Computed values

We ran r2SCAN on tetragonal BaZn3Ga [I4mm] and found that its volume of the conventional unit cell (10 atoms) is 219.1 Å³.

When monoclinic YCo3Ag3 [P21/m] is calculated with r2SCAN, the volume of the unit cell is 1137 Å³ and the number of formula units Z is 10.